Calculated properties

Calculations on rhombohedral Cd3HgS4 in R3m, no. 160 with AM05 yield a cell volume (hexagonal axes) of 596.3 Å³ and a number of formula units Z of 3. Calculations on hexagonal Yb2O3 with r²SCAN+D4 yield a cell volume of 63.40 Å³, a number of atoms in the cell of 5 and a volume per atom of 12.68 Å³. Calculations on orthorhombic Hf2TiNb4N7 in Imm2, no. 44 with PET-MAD-S 1.6 (machine-learned potential) yield a cell volume (Z = 2) of 305.7 Å³. Calculations on orthorhombic MgNiB4 in Cmmm, no. 65 with r2SCAN yield a cell volume (Z = 4) of 206.9 Å³. Calculations on rhombohedral Au4In2Sb in R-3m, no. 166 with PBEsol yield a cell volume (hexagonal axes, 21 atoms) of 447.2 Å³ and a volume per atom of 21.29 Å³. Calculations on TlNiO3 in Pnma with PBEsol (remark: doubtful) yield a cell volume of 209.7 Å³ and a number of formula units Z of 4. Calculations on PtHg4Cu3 in Pmmm with r2SCAN yield a cell volume (8 atoms) of 132.9 Å³. With r²SCAN+rVV10, we obtain for Mg7Zr3As4Se6 in R3m a cell volume (hexagonal axes) of 1223 Å³ and a number of formula units Z of 3. With SevenNet-0+D3(BJ) (machine-learned potential), we obtain for MgAl2ZrO6 in R32 a cell volume (hexagonal axes, 30 atoms) of 284.4 Å³. Calculations on CoB in Cmcm with PBEsol yield a cell volume (8 atoms) of 60.66 Å³. Calculations on Co6Ni3In14 in C222 with LDA yield a cell volume of 795.3 Å³ and a number of atoms in the cell of 46. With LAK, we obtain for hexagonal CdSe a cell volume of 121.9 Å³ and a number of atoms in the cell of 4. With PBE, we obtain for trigonal In2ScN3 in P-3m1, no. 164 a cell volume (6 atoms) of 75.20 Å³. With PBEsol, we obtain for hexagonal Zr3Si3N8 in P-6, no. 174 a cell volume (Z = 1) of 188.8 Å³. With PET-OMat-S (machine-learned potential), we obtain for MnCo2Fe9 in P4/mmm a cell volume of 128.4 Å³ and a number of formula units Z of 1. Calculations on tetragonal TaON in I4_1md, no. 109 with r²SCAN+rVV10 yield a cell volume of 155.9 Å³ and a number of formula units Z of 4.